First-principles data

compound & space group & method & remark & total spin moment per formula unit [μB] \\
\hline
Mo$_7$Rb$_3$S$_{14}$F$_3$ & P$\bar{6}$ & r2SCAN+rVV10 & - & 0.00 \\
Mg2Pb & Fm-3m & r2SCAN meta-GGA & - & 0.00 \\
Pt$_2$MoSi$_3$ & Pmc2$_1$ & r2SCAN meta-GGA & - & 0.00 \\
InRu$_2$Fe & R$\bar{3}$m & HSE06 hybrid DFT & - & 0.00 \\
Cr2V4O11 & C2/m & r2SCAN meta-GGA & another spin order may be lower & 10.00 \\
zinc phosphorus trisulfide & C2/m & optB86b-vdW & - & 0.00 \\
Al$_2$SbAs & P$\bar{4}$m2 & r2SCAN+rVV10 & - & 0.00 \\
AlMn$_3$MoAs$_4$ & Ama2 & r2SCAN+rVV10 & - & 9.78 \\